Computed values

According to r²SCAN+rVV10, cubic Sr<sub>4</sub>As in Pm-3m has an arsenic electric field gradient (V<sub>zz</sub>) of 0.00 ×10²¹ V/m².
At the r2SCAN level, WNi6Cu in P4/mmm shows a tungsten electric field gradient (V<sub>zz</sub>) of 0.94 ×10²¹ V/m², an asymmetry parameter of the electric field gradient at W of 0.00, a copper electric field gradient (V<sub>zz</sub>) of 0.88 ×10²¹ V/m², an asymmetry parameter of the electric field gradient at Cu of 0.00, a Cu quadrupolar coupling constant C<sub>Q</sub> (absolute value) of 4.68 MHz and a highest ν<sub>NQR</sub>(Cu) of 2.34 MHz.
At the r²SCAN+U+rVV10 level, rhombohedral TlCo<sub>2</sub>SnCl<sub>8</sub> in R-3 shows a tin electric field gradient (V<sub>zz</sub>) of -0.73 ×10²¹ V/m² and an asymmetry parameter of the electric field gradient at Sn of 0.00.
At the r2SCAN level, orthorhombic Ti<sub>4</sub>C<sub>2</sub>Se in Cmcm shows a carbon electric field gradient (V<sub>zz</sub>) of -0.51 ×10²¹ V/m², an asymmetry parameter of the electric field gradient at C of 0.70, a selenium electric field gradient (V<sub>zz</sub>) of -8.86 ×10²¹ V/m² and an asymmetry parameter of the electric field gradient at Se of 0.63.
At the r²SCAN+rVV10 level, SrPtSb-type BaPtAs shows a barium electric field gradient (V<sub>zz</sub>) of -9.35 ×10²¹ V/m², an asymmetry parameter of the electric field gradient at Ba of 0.00, a Ba quadrupolar coupling constant C<sub>Q</sub> (absolute value) of 53.3 MHz, a highest ν<sub>NQR</sub>(Ba) of 26.7 MHz, an arsenic electric field gradient (V<sub>zz</sub>) of -12.7 ×10²¹ V/m² and an asymmetry parameter of the electric field gradient at As of 0.00.
According to r2SCAN, rhombohedral BaMgPdAg in R3m has a barium electric field gradient (V<sub>zz</sub>) of -9.24 ×10²¹ V/m², an asymmetry parameter of the electric field gradient at Ba of 0.00, a Ba quadrupolar coupling constant C<sub>Q</sub> (absolute value) of 52.7 MHz, a highest ν<sub>NQR</sub>(Ba) of 26.4 MHz, a magnesium electric field gradient (V<sub>zz</sub>) of 2.52 ×10²¹ V/m² and an asymmetry parameter of the electric field gradient at Mg of 0.00.
According to r²SCAN+rVV10, orthorhombic Tl<sub>2</sub>AuTaS<sub>4</sub> in Fddd has a thallium electric field gradient (V<sub>zz</sub>) of -3.39 ×10²¹ V/m², an asymmetry parameter of the electric field gradient at Tl of 0.98, a tantalum electric field gradient (V<sub>zz</sub>) of -1.55 ×10²¹ V/m² and a Ta quadrupolar coupling constant C<sub>Q</sub> (absolute value) of 119 MHz.
According to r²SCAN+U, triclinic PbIn2UBr8 in P-1 has a lead electric field gradient (V<sub>zz</sub>) of -17.3 ×10²¹ V/m², an asymmetry parameter of the electric field gradient at Pb of 0.55, an indium electric field gradient (V<sub>zz</sub>) of 6.61 ×10²¹ V/m², an asymmetry parameter of the electric field gradient at In of 0.71, an In quadrupolar coupling constant C<sub>Q</sub> (absolute value) of 123 MHz and a highest ν<sub>NQR</sub>(In) of 19.7 MHz.